Simulation summary

tetragonal Nb4N5 [I4/m] was studied in linear response in r²SCAN, where its electron-phonon coupling constant equals 2.19.
rock salt ScP was studied in linear response in r²SCAN, where its electron-phonon coupling constant equals 0.11.